We ran r2SCAN meta-GGA on BF5In2 [C2/m] and found that its density ρ is 4.23 g/cc and its energy of cohesion is 4.42 eV/atom.